First-principles data

compound	space group	theory	remark	result
HfWTi2C4	R3m	r²SCAN+SOC	-	conventional cell volume (hexagonal axes) 257.5 Å³; number of atoms in the cell 24; volume per atom 10.73 Å³
TiCo6Si5	Cmmm	r2SCAN meta-GGA	doubtful	conventional cell volume (Z = 2) 261.8 Å³
CaAuH3	R3m	r²SCAN+rVV10	-	conventional cell volume (hexagonal axes, Z = 3) 186.3 Å³
Ra3YbNb2O9	P-3m1	r2SCAN meta-GGA	-	conventional cell volume 227.1 Å³; number of atoms in the cell 15